DFT results

MnO (space group P3) by r2SCAN+U -> theoretical density 4.36 g/cm³, ΔE vs. competing phases 106 meV per atom; vs expt.: MnO (cubic, Fm-3m): density = 5.37 g/cm³ (298 K)
TaNbNF7 (space group P21) by r2SCAN+D4 -> theoretical density 3.98 g/cm³, ΔE vs. competing phases 52 meV per atom
LuB2C2 (space group P4/mbm) by r²SCAN -> theoretical density 7.57 g/cm³, ΔE vs. competing phases 30 meV per atom, cohesive energy 6.87 eV per atom, DOS at EF 0.15 per eV per atom
Si2B2O7 (space group C2) by GGA-PBE -> theoretical density 2.37 g/cm³, ΔE vs. competing phases 15 meV per atom, cohesive energy 6.53 eV per atom
TiSnSb (space group Fddd) by r²SCAN -> theoretical density 7.32 g/cm³, ΔE vs. competing phases 49 meV per atom, cohesive energy 3.83 eV per atom, DOS at EF 0.52 per eV per atom
Sb2Te2S (space group R-3m) by r2SCAN+rVV10 -> theoretical density 5.88 g/cm³, ΔE vs. competing phases 2 meV per atom, cohesive energy 2.92 eV per atom
barium orthosilicate (space group Cmcm) by r²SCAN -> theoretical density 5.04 g/cm³, cohesive energy 6.05 eV per atom; vs expt.: Ba2SiO4 (Pnma): density = 5.4 g/cm³
bismuth tantalate (space group C2/c) by r²SCAN -> theoretical density 9.03 g/cm³, ΔE vs. competing phases 9 meV per atom, cohesive energy 6.02 eV per atom; vs expt.: BiTaO4 (phase not stated): density = 9.149 g/cm³ (from XRD lattice parameters)
LaTiO3F (space group Cmc21) by r²SCAN -> theoretical density 5.51 g/cm³, ΔE vs. competing phases 42 meV per atom, cohesive energy 6.74 eV per atom
Rb2Ge2O5 (space group R32) by r2SCAN+rVV10 -> theoretical density 3.83 g/cm³, cohesive energy 4.60 eV per atom
LaPdGe3 (space group I4mm) by GGA-PBE -> theoretical density 7.43 g/cm³, ΔE vs. competing phases -13 meV per atom, cohesive energy 4.52 eV per atom, DOS at EF 0.25 per eV per atom
Y2Ni9Ga (space group Cmmm) by r²SCAN -> theoretical density 7.95 g/cm³, ΔE vs. competing phases 4 meV per atom, cohesive energy 4.79 eV per atom, DOS at EF 0.72 per eV per atom
LuWN3 (space group Pna21) by r²SCAN -> theoretical density 11.41 g/cm³, ΔE vs. competing phases 28 meV per atom, cohesive energy 6.49 eV per atom
K2Fe4O7 (space group P-31m) by r2SCAN+rVV10 -> theoretical density 4.37 g/cm³, ΔE vs. competing phases -9 meV per atom, cohesive energy 4.99 eV per atom
Ra2LaI4Br3 (space group P21) by r2SCAN+rVV10 -> theoretical density 5.62 g/cm³, ΔE vs. competing phases 97 meV per atom, cohesive energy 3.84 eV per atom
La2Cu2Tl (space group Cmmm) by GGA-PBE -> theoretical density 8.07 g/cm³, cohesive energy 3.80 eV per atom, DOS at EF 0.95 per eV per atom